[r2SCAN+SOC] ordered AlSb0.125As0.875 (space group F-43m), n-type conduction: S at carrier concentration 1e+18 cm⁻³ and T = 300 K = -327 uV/K, S at carrier concentration 1e+19 cm⁻³ and T = 300 K = -148 uV/K, S at carrier concentration 1e+20 cm⁻³ and T = 300 K = -49 uV/K